{"formula": "YCuSe2", "sg": "C2/m", "xc": "PET-OMAD-S (machine-learned potential)", "lowest optical phonon at the zone centre (negative if imaginary) [cm⁻¹]": 67.70, "mean linear thermal expansion coefficient at 300 K [10⁻⁶/K]": 12.89, "mean Grüneisen parameter at 300 K": 1.153, "heat capacity at constant pressure at 300 K [J/(mol K)]": 97.08, "entropy at 298.15 K [J/(mol K)]": 150.84}
{"formula": "CrGaIrMn", "sg": "#216", "xc": "r²SCAN", "energy above hull [meV/atom]": 0.0, "cohesive energy [eV/atom]": 4.59, "states at Fermi level [per eV per atom]": 0.40, "unenhanced Sommerfeld coefficient [mJ/(mol K²)]": 3.76, "density [g/cm³]": 11.1, "formation energy with spin-orbit coupling [eV/atom]": -0.415}
{"formula": "CaCu3Zn2", "sg": "#191", "xc": "r²SCAN", "energy above hull [meV/atom]": 0.0, "cohesive energy [eV/atom]": 2.98, "states at Fermi level [per eV per atom]": 0.35, "unenhanced Sommerfeld coefficient [mJ/(mol K²)]": 4.92, "density [g/cm³]": 6.41}
{"formula": "Al3C3Nb2Zr4", "sg": "#15", "xc": "r²SCAN", "energy above hull [meV/atom]": 28, "cohesive energy [eV/atom]": 6.49, "states at Fermi level [per eV per atom]": 0.35, "unenhanced Sommerfeld coefficient [mJ/(mol K²)]": 9.8, "density [g/cm³]": 5.68}
{"formula": "AuCa2Zn", "sg": "#38", "xc": "r²SCAN", "energy above hull [meV/atom]": 21, "cohesive energy [eV/atom]": 2.83, "states at Fermi level [per eV per atom]": 0.63, "unenhanced Sommerfeld coefficient [mJ/(mol K²)]": 5.92, "density [g/cm³]": 5.54, "formation energy with spin-orbit coupling [eV/atom]": -0.578}
{"formula": "Ba2CaF6", "sg": "#71", "xc": "r²SCAN", "vibrational entropy (50 K) [J/(mol K)]": 22.5, "vibrational entropy (100 K) [J/(mol K)]": 80.1, "vibrational entropy (200 K) [J/(mol K)]": 188.1, "vibrational entropy (298 K) [J/(mol K)]": 267.3, "vibrational entropy (600 K) [J/(mol K)]": 416.7, "vibrational entropy (1000 K) [J/(mol K)]": 530.1}
{"formula": "Cd2MgO3", "sg": "#36", "xc": "r²SCAN", "isochoric heat capacity (50 K) [J/(mol K)]": 30.6, "isochoric heat capacity (100 K) [J/(mol K)]": 57.0, "isochoric heat capacity (200 K) [J/(mol K)]": 99.0, "isochoric heat capacity (298 K) [J/(mol K)]": 121.2, "isochoric heat capacity (600 K) [J/(mol K)]": 141.6, "isochoric heat capacity (1000 K) [J/(mol K)]": 146.4}
{"formula": "Bi-alloyed Ag2Ga (Bi site fraction 2/9 on the Ga sublattice)", "xc": "r²SCAN", "remark": "it fails the test of stability", "volume change on forming from the elements [%]": -5.77, "heat of formation [eV/atom]": 0.0500, "energy above competing phases [eV/atom]": 0.058}
{"formula": "RuSiZr", "sg": "#189", "xc": "PBEsol+DMFT", "electronic heat capacity coefficient γ [mJ/(mol K²)]": 3.444}
{"formula": "ordered Mg0.25Hg0.75Te", "sg": "#121", "xc": "r²SCAN", "lowest optical phonon at the zone centre (negative if imaginary) [cm⁻¹]": 19.92, "mean linear thermal expansion coefficient at 300 K [10⁻⁶/K]": 5.040, "mean Grüneisen parameter at 300 K": 0.516, "heat capacity at constant pressure at 300 K [J/(mol K)]": 48.64, "entropy at 298.15 K [J/(mol K)]": 100.68}
{"formula": "BeCsP", "sg": "#129", "xc": "r²SCAN+rVV10", "energy above hull [meV/atom]": 157, "cohesive energy [eV/atom]": 3.20, "states at Fermi level [per eV per atom]": 0.33, "unenhanced Sommerfeld coefficient [mJ/(mol K²)]": 2.34, "density [g/cm³]": 3.16}
{"formula": "Ag6CdF12", "sg": "R-3", "xc": "r²SCAN", "energy above hull [meV/atom]": 38, "cohesive energy [eV/atom]": 2.96, "states at Fermi level [per eV per atom]": 0.37, "unenhanced Sommerfeld coefficient [mJ/(mol K²)]": 16.7, "density [g/cm³]": 5.81}
{"formula": "Ba2Zn3", "sg": "Immm", "xc": "r²SCAN", "energy above hull [meV/atom]": 0.0, "cohesive energy [eV/atom]": 1.91, "states at Fermi level [per eV per atom]": 0.56, "unenhanced Sommerfeld coefficient [mJ/(mol K²)]": 6.60, "density [g/cm³]": 5.25}
{"formula": "platinum diselenide (PtSe2)", "sg": "#227", "xc": "PET-OMAD-S (machine-learned potential)", "lowest optical phonon at the zone centre (negative if imaginary) [cm⁻¹]": 63.15, "mean linear thermal expansion coefficient at 300 K [10⁻⁶/K]": 6.828, "mean Grüneisen parameter at 300 K": 0.433, "heat capacity at constant pressure at 300 K [J/(mol K)]": 70.92, "entropy at 298.15 K [J/(mol K)]": 104.40, "observed": "PtSe2 (Cd(OH)2 type, P-3m1): linear thermal expansion coefficient = 5.7 10⁻⁶/K (powder, along a, 293 to 1219 K, high-temperature X-ray diffraction)"}
{"formula": "BaHfO8P2", "sg": "#147", "xc": "r²SCAN", "vibrational entropy (50 K) [J/(mol K)]": 28, "vibrational entropy (100 K) [J/(mol K)]": 78, "vibrational entropy (200 K) [J/(mol K)]": 169, "vibrational entropy (298 K) [J/(mol K)]": 242, "vibrational entropy (600 K) [J/(mol K)]": 406, "vibrational entropy (1000 K) [J/(mol K)]": 546}
{"formula": "Rh4Sc", "sg": "#87", "xc": "PBEsol+DMFT", "electronic heat capacity coefficient γ [mJ/(mol K²)]": 15.900}
{"formula": "cobalt pernitride (CoN2)", "sg": "#58", "xc": "PBEsol+DMFT", "electronic heat capacity coefficient γ [mJ/(mol K²)]": 8.616}
{"formula": "CaSe3Sr2", "sg": "#164", "xc": "PBEsol", "heat capacity at constant pressure at 300 K [J/(mol K)]": 147.42, "entropy at 298.15 K [J/(mol K)]": 233.40, "long-wavelength refractive index (mean over directions)": 2.359, "birefringence (extraordinary less ordinary index)": 0.004}
{"formula": "PdRhZn2", "sg": "#123", "xc": "r²SCAN", "energy above hull [meV/atom]": 0.0, "cohesive energy [eV/atom]": 3.68, "states at Fermi level [per eV per atom]": 0.21, "unenhanced Sommerfeld coefficient [mJ/(mol K²)]": 1.96, "density [g/cm³]": 10.41}
{"formula": "a-W60Si40", "xc": "r²SCAN", "remark": "a learned potential made the glass", "states at Fermi level [per eV per atom]": 0.49, "bare Sommerfeld coefficient [×10⁻⁴ k_B/K per atom]": 1.4}
{"formula": "VNiGe", "sg": "P21/m", "xc": "PBEsol+DMFT", "electronic heat capacity coefficient γ [mJ/(mol K²)]": 5.145}
{"formula": "PtSbS", "sg": "P213", "xc": "r²SCAN", "heat capacity at constant pressure at 300 K [J/(mol K)]": 72.3, "specific heat at 300 K [J/(g K)]": 0.207, "electrons part of heat capacity [J/(mol K)]": 0.9}
{"formula": "LaAu2Sb", "sg": "Pmmn", "xc": "r²SCAN", "energy above hull [meV/atom]": 128, "cohesive energy [eV/atom]": 4.09, "states at Fermi level [per eV per atom]": 0.36, "unenhanced Sommerfeld coefficient [mJ/(mol K²)]": 3.36, "density [g/cm³]": 11.24, "formation energy with spin-orbit coupling [eV/atom]": -0.758}
{"formula": "La2N2Ni2SiSn", "sg": "#99", "xc": "PBEsol+DMFT", "electronic heat capacity coefficient γ [mJ/(mol K²)]": 9.760}
{"formula": "Ba2O12Os3Pb", "sg": "#8", "xc": "r²SCAN", "energy above hull [meV/atom]": 44, "cohesive energy [eV/atom]": 5.26, "states at Fermi level [per eV per atom]": 0.07, "unenhanced Sommerfeld coefficient [mJ/(mol K²)]": 3.1, "density [g/cm³]": 7.95, "formation energy with spin-orbit coupling [eV/atom]": -1.620}
{"formula": "IrMgRhTa", "sg": "#216", "xc": "r²SCAN", "energy above hull [meV/atom]": 26, "cohesive energy [eV/atom]": 6.20, "states at Fermi level [per eV per atom]": 0.72, "unenhanced Sommerfeld coefficient [mJ/(mol K²)]": 6.80, "density [g/cm³]": 13.53, "formation energy with spin-orbit coupling [eV/atom]": -0.640}
{"formula": "NbSi2Ta2Zr", "sg": "#42", "xc": "PBEsol+DMFT", "electronic heat capacity coefficient γ [mJ/(mol K²)]": 9.546}
{"formula": "As4Ca4Hf", "sg": "#19", "xc": "PET-MAD, harmonic, at constant volume, on a structure that the potential relaxed and DFT didn't", "harmonic heat capacity at 298 K by a learned potential [J/(mol K)]": 213.3}
{"formula": "Sc2FeAl4Si2", "sg": "I4/mmm", "xc": "r²SCAN", "energy above hull [meV/atom]": 31, "cohesive energy [eV/atom]": 4.53, "states at Fermi level [per eV per atom]": 0.39, "unenhanced Sommerfeld coefficient [mJ/(mol K²)]": 8.28, "density [g/cm³]": 3.44}
{"formula": "MnCoGa", "sg": "I4mm", "xc": "r²SCAN, quasi-harmonic to first order, at constant pressure, with the electrons' part, if any", "heat capacity at constant pressure at 300 K by r2SCAN [J/(mol K)]": 71.4}
{"formula": "ordered CdSe0.5S0.5", "sg": "#156", "xc": "r²SCAN+rVV10", "vibrational entropy (50 K) [J/(mol K)]": 15.4, "vibrational entropy (100 K) [J/(mol K)]": 33.8, "vibrational entropy (200 K) [J/(mol K)]": 61.4, "vibrational entropy (298 K) [J/(mol K)]": 79.6, "vibrational entropy (600 K) [J/(mol K)]": 113.4, "vibrational entropy (1000 K) [J/(mol K)]": 138.8}
{"formula": "Fe5Zn3", "sg": "#65", "xc": "r²SCAN", "energy above hull [meV/atom]": 21, "cohesive energy [eV/atom]": 3.46, "states at Fermi level [per eV per atom]": 0.49, "unenhanced Sommerfeld coefficient [mJ/(mol K²)]": 9.28, "density [g/cm³]": 7.99}